Simulation summary

amorphous HfO2, Cr on Hf's site, mean over sites by HSE06 (remark: this method failed its lab check; a learned potential made the glass) → transition level above valence band (-1/-2) 3.85 eV, transition level below conduction band (-1/-2) 1.77 eV, transition level above valence band (+1/-1) 1.70 eV, transition level below conduction band (+1/-1) 3.92 eV
wurtzite GaN, Al<sub>Ga</sub>-Mn<sub>Ga</sub> pair by HSE06 → transition level above valence band (+2/+1) 0.36 eV, transition level below conduction band (+2/+1) 2.83 eV, transition level above valence band (+1/0) 0.86 eV, transition level below conduction band (+1/0) 2.34 eV, transition level above valence band (0/-1) 1.60 eV, transition level below conduction band (0/-1) 1.60 eV